DFT results

Ga2Ti7O6 (C2/m) / DFT (r2SCAN) / N(EF): 0.33 per eV per atom
Hf2Pd4Sb4Zr (Pm, No. 6) / DFT (r2SCAN) / N(EF): 0.15 per eV per atom
InPdY2 (P4/mmm, No. 123) / DFT (r2SCAN) / N(EF): 0.50 per eV per atom
BaHg2Tl2 (P4_2/mnm, No. 136) / DFT (r2SCAN) / N(EF): 0.42 per eV per atom
Ca2Ga4MgPt3 (P-4m2, No. 115) / DFT (r2SCAN) / N(EF): 0.48 per eV per atom
Ba2Ge3MgPt4 (P-4m2, No. 115) / DFT (r2SCAN) / N(EF): 0.59 per eV per atom
Ni2PdP (Cmcm) / DFT (r2SCAN) / N(EF): 0.41 per eV per atom
Mn2Fe5 (P-1) / DFT (r2SCAN) / N(EF): 0.72 per eV per atom